When monoclinic intermetallic NiIrGa (C2/m, no. 12) is calculated with r2SCAN meta-GGA, the saturation magnetic polarisation Js is 0.18 T and the spin polarization at EF is -23 %. When monoclinic YTiSi2O7 (C2, no. 5) is calculated with r2SCAN+U, the saturation magnetic polarisation Js is 0.089 T. We ran r2SCAN meta-GGA on tetragonal Sc2NiRh5B2 (scandium nickel rhodium boride) (P4/mbm, no. 127) and found that its saturation magnetic polarisation Js is 0.15 T and its spin polarization at EF is -8 %. We ran r2SCAN meta-GGA on monoclinic GdAgP4O12 (P2_1/c, no. 14) and found that its saturation magnetic polarisation Js is 0.35 T. When monoclinic Li4Mn3Cr(PO4)4 (Pm, no. 6) is calculated with r2SCAN+U, the saturation magnetic polarisation Js is 0.039 T. We ran r2SCAN+U on orthorhombic Fr3CoF7 (francium cobalt fluoride) (Pbam, no. 55) and found that its saturation magnetic polarisation Js is 0.051 T. When orthorhombic Cs2CuCrSe4 (cesium copper chromium selenide) (Fddd, no. 70) is calculated with r2SCAN+rVV10, the saturation magnetic polarisation Js is 0.047 T and the spin polarization at EF is 100 %. When monoclinic RaPu(PO4)2 (C2/c, no. 15) is calculated with r2SCAN meta-GGA, the saturation magnetic polarisation Js is 0.29 T. When orthorhombic intermetallic LaY2Rh (Pnma, no. 62) is calculated with r2SCAN meta-GGA, the saturation magnetic polarisation Js is 0.043 T and the spin polarization at EF is 16 %. When tetragonal CuFeTeO6 (P4_2nm, no. 102) is calculated with r2SCAN+U, the saturation magnetic polarisation Js is 0.37 T. When trigonal Ta2O2N (P3, no. 143) is calculated with r2SCAN meta-GGA, the saturation magnetic polarisation Js is 0.00 T, the absolute spin polarisation at the Fermi level is 0.00 % and the ferromagnetic stabilization energy relative to the lowest competing magnetic order is -22 meV per magnetic atom. When trigonal Pu2AsON (P3m1, no. 156) is calculated with r2SCAN meta-GGA, the saturation magnetic polarisation Js is 1.06 T and the spin polarization at EF is 100 %. We ran r2SCAN+rVV10 on KAm2Br6 (P-31m) and found that its saturation magnetic polarisation Js is 0.45 T and its spin polarization at EF is 100 %. When monoclinic Tl2UI4Br2 (C2/m, no. 12) is calculated with r2SCAN+U, the saturation magnetic polarisation Js is 0.061 T. We ran r2SCAN meta-GGA on rhombohedral URuH6 (uranium ruthenium hydride) (R-3m, no. 166) and found that its saturation magnetic polarisation Js is 0.36 T. We ran r2SCAN+U on triclinic Ac4Ni3FeO12 (actinium nickel iron oxide) (P-1, no. 2) and found that its saturation magnetic polarisation Js is 0.39 T and its spin polarization at EF is 100 %. We ran r2SCAN meta-GGA on orthorhombic Sc3Ni4Si4 (scandium nickel silicide) (Immm, no. 71) and found that its saturation magnetic polarisation Js is 0.031 T and its spin polarization at EF is 6 %. When Ca3Co4Ga2 (C2/m) is calculated with r2SCAN meta-GGA, the saturation magnetic polarisation Js is 0.29 T and the spin polarization at EF is 17 %. When tetragonal Sc2ZrCo5B2 (scandium zirconium cobalt boride) (P4/mbm, no. 127) is calculated with r2SCAN meta-GGA, the saturation magnetic polarisation Js is 0.028 T and the spin polarization at EF is 14 %. We ran r2SCAN+U on triclinic Ni2Mn3Fe(PO4)6 (P1, no. 1) and found that its saturation magnetic polarisation Js is 0.028 T. We ran r2SCAN meta-GGA on orthorhombic intermetallic SrAl (Pmmn, no. 59) and found that its saturation magnetic polarisation Js is 0.024 T and its spin polarization at EF is 2 %. We ran r2SCAN+U on trigonal Na2RaCoV2O8 (P-3, no. 147) and found that its saturation magnetic polarisation Js is 0.18 T. We ran r2SCAN meta-GGA on rhombohedral Fe2Co2Ge (iron cobalt germanide) (R-3m, no. 166) and found that its saturation magnetic polarisation Js is 1.72 T and its spin polarization at EF is -24 %. When triclinic LiPdH2F8 (P-1, no. 2) is calculated with r2SCAN+rVV10, the saturation magnetic polarisation Js is 0.091 T.